Calculations on strontium ruthenium germanide (SrRu2Ge2) (Fddd) with r²SCAN yield a plasma frequency of 1.30 eV, a rms Fermi velocity of 2.50 ×10⁵ m/s, a resistivity times mean free path of 83.3 ×10⁻¹⁶ Ω m², a lowest plasma frequency of 1.02 eV, a highest plasma frequency of 1.73 eV and a resistivity times mean free path along best axis of 52.2 ×10⁻¹⁶ Ω m².

With r²SCAN, we obtain for intermetallic Sr2NiPd3Sn4 (P-4m2) an electrons per atom (filled shells, Sn 5p) of 3.0 and a band centre from the Fermi level (filled shells, Sn 5p) of -2.76 eV.

With r²SCAN, we obtain for sodium manganese scandium selenide (Na3MnSc3Se8) (R-3m) a mean Bader basin volume (Na) of 9.5 Å³, a mean Bader basin volume (Mn) of 10.9 Å³, a mean Bader basin volume (Sc) of 10.7 Å³ and a mean Bader basin volume (Se) of 35.4 Å³.

Calculations on cesium manganese tin chloride (CsMn2SnCl8) (P-3) with r2SCAN+U+rVV10 yield an electron mass (in the ab plane) of 1.0 m_e and an electron mass (along c) of 0.50 m_e.

With r2SCAN+U, we obtain for iron indium tin oxide (FeIn2SnO6) (P1) a nearest neighbours (Fe–O) of 2.03 Å, a nearest neighbours (Sn–O) of 2.04 Å and a nearest neighbours (In–O) of 2.11 Å.

With r2SCAN with HSE06 band edges, we obtain for a Sb antisite on the Bi site in Ag2BiSbSe4 (Imma) (optimal growth conditions for forming the defect) a formation energy with Fermi level in mid gap of 0.10 eV.

With r2SCAN+U, we obtain for HgMnTeO6 (P312) a field gradient's asymmetry (Mn) of 0.00, a field gradient Vzz (Te) of 4.50 ×10²¹ V/m² and a field gradient's asymmetry (Te) of 0.00.

With r²SCAN, we obtain for ZrNb2Ga4 (I4/mmm) a unscreened plasma energy of free electrons of 2.49 eV, a lowest plasmon of 16.65 eV, a sunlight absorbed by an opaque piece of 45 %, a daylight through a 10 nm film of 25 %, a width of hyperbolic range of 0.00 eV and a mean interband ε2 from 800 to 2500 nm of 40.

Calculations on lithium barium aluminum sulfide (LiBa2AlS4) (P2_1/m) with r2SCAN+rVV10 yield a computed least direct gap slope with log volume of 3.85 eV and a hydrostatic bulk modulus of 47.7 GPa.

With r2SCAN with HSE06 band edges, we obtain for As on Se's site in PtGeSe (Pca21) (in the growth that favours it most) a formation energy with Fermi level at valence band top (charge 0) of 0.81 eV and a formation energy with Fermi level at valence band top (charge -1) of 0.82 eV.

Calculations on a (100)-oriented surface of niobium telluride (Nb2Te3) (C2/m) (top layer Te, then 2 Te) with r2SCAN+rVV10 yield an outer atoms move out from slab middle (Te) of -0.02 Å.

With r²SCAN, we obtain for RbLa2Ti2TaO10 (P4mm) an energy of formation of -3.37 eV/atom.